DFT (r2SCAN) predicts that CaAg₂O₄ (I4₁/a) (temp. 300 K) has a κL of 11 W m⁻¹ K⁻¹, a phonon thermal conductivity of the isotopically pure crystal of 11 W m⁻¹ K⁻¹, a κ_lat (grain size 100 nm) of 6.8 W m⁻¹ K⁻¹, a lattice thermal diffusivity αL of 4.4 mm²/s, a CV per unit volume of 2.59 MJ/(m³ K) and a heat-capacity-weighted phonon–phonon linewidth in per cent of frequency of 1.1.
r2SCAN with HSE06 band edges gives Sr-site La in paracelsian-type SrGa₂Si₂O₈ (at the defect's most favorable μ limit) (remark: further charges may be stable) a defect formation energy E^f for a mid-gap Fermi level of -0.65 eV.
r2SCAN + spin-orbit coupling gives NaICl3 (C2/m) a r2SCAN Eg w/ SOC of 1.35 eV.
DFT (r2SCAN) gives Sr₃SiN₃ (R-3) an average volume per atom of 18 Å3/atom.
DFT (r2SCAN) gives Ti2Cu4Zn3 (P-3m1) a Drude plasma energy ħΩ_p of 3.34 eV, a r.m.s. Fermi speed of 3.82 ×10⁵ m/s, a bulk resistivity × electron mean free path of 17.6 ×10⁻¹⁶ Ω m², a lowest Drude plasma frequency of 3.30 eV, a ħω_p (max) of 3.36 eV and a figure of merit ρλ along the optimal transport axis of 17.2 ×10⁻¹⁶ Ω m².
DFT (r2SCAN) predicts that neutral interstitial C in YNi₂Ga (P6₃/mmc) (cell size N_atoms = 32) has a maximum displacement of a host atom from its unrelaxed position of 0.081 angstrom.
DFT (r2SCAN) predicts that Ti4GaAl5 (P4/m) has a volume-normalized absorption cross section of a small nanosphere in water (400–700 nm) of 15 μm²/μm³ and a volume-normalized absorption cross section of a small nanosphere in water (700–1350 nm) of 5.2 μm²/μm³.
r2SCAN+rVV10 gives Ba₂USe₂S₂ (I4/mmm) a real part of the relative permittivity at 633 nm of 7.0 and an absorptive part ε2 of the complex permittivity for 633 nm light of 0.34.
r2SCAN+rVV10 predicts that Ca₂EuI₆ (C2/m) has a distance to the convex hull of 7 meV/atom, a cohesive energy Ec of 3.57 eV per atom, a density ρ of 4.41 g/cm^3 and a ΔEf with SOC of -1.824 eV per atom.
r2SCAN + spin-orbit coupling gives pentaerythritol (C₅H₁₂O₄) a r2SCAN Eg w/ SOC of 5.73 eV.
DFT (r2SCAN) gives SrCrRhP2 (I-4m2) a largest spin magnetic moment in an atom-centered sphere of 2.37 μB.
DFT (r2SCAN) gives K8Tl11 (R-3c) a calculated E_gap of 0.0 eV.
hybrid DFT (HSE06) gives CsTlMgSnO₄ (R3) a calculated minimum direct energy gap of 4.23 eV, a density ρ of 5.91 g/cm^3 and a formation energy ΔEcp relative to the most competing phases of 75 meV/atom.
DFT (r2SCAN) predicts that Pu₃Au₄Zn₂ (C2/m) has a Drude plasma energy ħΩ_p of 1.96 eV, a r.m.s. Fermi speed of 2.25 ×10⁵ m/s, a bulk resistivity × electron mean free path of 32.6 ×10⁻¹⁶ Ω m², a lowest Drude plasma frequency of 1.70 eV, a ħω_p (max) of 2.15 eV and a figure of merit ρλ along the optimal transport axis of 29.5 ×10⁻¹⁶ Ω m².
r2SCAN+rVV10 predicts that MgBe₂P₂ (P-3m1) has a B0 of 95 GPa.
hybrid DFT (HSE06) predicts that RbBe₂VF₈ (R-3) has a largest magnitude of the magnetisation integrated over one V-centred atomic sphere of 1.56 μB.
DFT (r2SCAN) predicts that CoNi (Pnma) has a n(Co 3d) per atom summed over filled states of 7.7, a centroid of the occupied Co 3d PDOS (EF = 0) of -3.03 eV, a n(Ni 3d) per atom summed over filled states of 8.8 and a centroid of the occupied Ni 3d PDOS (EF = 0) of -2.47 eV.
DFT (r2SCAN) gives Gd3RuO7 (Cmc21) (at 300 K) a median vg of heat-carrying phonons along the direction of lowest κ of 1.6 km s⁻¹ and a median relaxation time τ of the heat carriers in the most thermally resistive direction of 2.5 ps.
DFT (LDA) predicts that Ca₃Cd₂P₄ (C2/m) (remark: doubtful: it includes the strain energy of another functional's geometry) has an enthalpy of formation of -0.8 eV per atom.
r2SCAN+rVV10 predicts that AuSb₂S₂ (P2₁/m) (remark: has imaginary modes) has a largest imaginary phonon frequency of -42 cm-1 and a frequency of the highest phonon mode of 341 cm-1.
r2SCAN+U gives ZnMnSn₂O₆ (R3) (temp. 300 K) a κL along a in a single 100 nm grain of 4.4 W m⁻¹ K⁻¹, a lattice thermal conductivity along the b axis within a single 100 nm grain of 4.4 W m⁻¹ K⁻¹ and a lattice contribution to the thermal conductivity along c within one grain of size 100 nm of 3.1 W m⁻¹ K⁻¹.
DFT (r2SCAN) predicts that V₇Mo₂ (C2/m) ((100) plane strained biaxially by +0.75%) has an average volume per atom of 14 Å3/atom.
DFT (r2SCAN) predicts that Ba₂AsF₇ (C2/c) has an elastic modulus c46 of 2.8 GPa.
DFT (r2SCAN) gives BaMn₂Ru₄O₁₁ (C2/c) an average volume per atom of 11 Å3/atom.
DFT (r2SCAN) predicts that the Sb 3d XPS peak of GaAl₃Sb₄ (P-43m) (reference: antimony, in space group 166) has a VBM-referenced binding energy (BE) of 527.44 eV, a shift in binding energy of -0.76 eV, an initial-state contribution to the core-level shift of -1.26 eV and a screening contribution to the core-level shift of 0.50 eV.
hybrid DFT (HSE06) gives MgMo₂O₆ (P2₁/c) a static dielectric constant ε0 of 19.
r2SCAN+rVV10 gives BiTeBr on PbI2 an interlayer binding energy of 8.49 meV Å⁻², a van der Waals gap of 3.59 angstrom and an interface dipole energy of 0.025 eV.
DFT (r2SCAN) gives Hf₃Ti₃Ge₂Si (P-62m) an elastic modulus c11 of 273 GPa, an elastic modulus c12 of 74.4 GPa, an elastic modulus c13 of 108 GPa, an elastic modulus c33 of 197 GPa and an elastic modulus c44 of 113 GPa.
DFT-PBEsol predicts that CsLiI2 (P4/nmm) (-3% uniaxial strain along [001]) has an E_strain of 2.965 meV/atom and a σ (uniaxial, tension positive) of -0.832 GPa.
DFT (r2SCAN) gives Hf3Zr3Co4 (Amm2) a net magnetization of 0.0 μ_B/atom.
DFT (r2SCAN) predicts that FeTh₂S₅ (C2/c) has a B/G of 2.48, a speed of longitudinal sound waves of 4.57 km s⁻¹, a S-wave velocity VS of 2.34 km s⁻¹, a Debye sound velocity vD of 2.62 km s⁻¹, a θD of 280 K and a minimum phonon thermal conductivity of 0.66 W m⁻¹ K⁻¹.
DFT (r2SCAN) predicts that Ti₄GaP (P4/mcc) has a reflectance at 450 nm of 48 %, a reflectance at 550 nm of 55 %, a reflectance at 633 nm of 55 % and a reflectance at 650 nm of 55 %.